DFT results

Formula	Space group	Case	Functional	Remark	Result
Cs1 S2 Yb1	P6$_3$/mmc	-	r²SCAN+rVV10	-	calculated band gap 0.00 eV
Bi3 Ca7 O2	Cmmm	-	r²SCAN+rVV10	-	reflectance (450 nm) 36 %; reflectance (550 nm) 34 %; reflectance (633 nm) 30 %; reflectance (650 nm) 29 %
H1 Ho1 O12 P4	P2$_1$/c	-	DFT-HSE06	4f levels left out	calculated least direct gap 7.74 eV
Cs2 Dy2 S6 U1	C2/m	-	r²SCAN+rVV10	-	energy of formation -2.08 eV per atom
orthorhombic Ca2Si	Pnma	La on Ca's site, site 4c at 0.02 0.25 0.18, in the growth that favours it most	r²SCAN with HSE06 band edges	further charges may be stable	formation energy with Fermi level at valence band top (charge +1) -0.23 eV; formation energy with Fermi level at valence band top (charge 0) 0.47 eV
Ca2CdZnSe4	Pmm2	-	MS2	doubtful: it includes the strain energy of another functional's geometry	energy relative to the I-42m order 6.600 meV/atom
TiN (100) (Fm$\bar{3}$m)/CdSe (10$\bar{1}$0) (P6$_3$mc) junction	-	-	r²SCAN+rVV10	-	shortest distance across 2.39 Å; interface dipole -1.73 eV
Ag1 Cu2 P1 S4	Pmn2$_1$	$\mathrm{Cu_{Ag}}$ defect, growth conditions most conducive to defect formation	r²SCAN with HSE06 band edges	further charges may be stable	formation energy with Fermi level at valence band top (charge 0) 0.16 eV
Ca4 N4 Si1	P2$_1$/c	$\mathrm{O_{N}}$ defect, site 4e, (x, y, z) = (0.09, 0.75, 0.51), μ limit with the lowest defect E$_{form}$	r²SCAN with HSE06 band edges	further charges may be stable	formation energy with Fermi level in mid gap 0.03 eV
Na1 Nb1 O2	P6$_3$/mmc	-	r²SCAN+rVV10	-	bulk modulus 167 GPa
pseudowollastonite-type BaGeO$_3$	C2/c	$\mathrm{N_{O}}$ defect, at (0.11, 0.31, 0.75), Wyckoff 8f	r²SCAN with HSE06 band edges	further charges may be stable	emission width at 300 K (electron capture at charge 0) 0.67 eV
MgAg2Au9	P4/mmm	-	DFT-r2SCAN	-	resistivity times mean free path along worst axis 11.0 ×10⁻¹⁶ Ω m²